First-principles data

| Formula | Space group | System | Method | Margin of the class by G0W0 [eV] | Inversion energy by G0W0 (negative if inverted) [eV] | Lasting inversion energy by G0W0 [eV] |
|---|---|---|---|---|---|---|
| rhombohedral Bi3SbTe4Se2 | R-3m | start: HSE06 | G0W0 from HSE06 with spin-orbit coupling | 0.03 | -0.03 | -0.03 |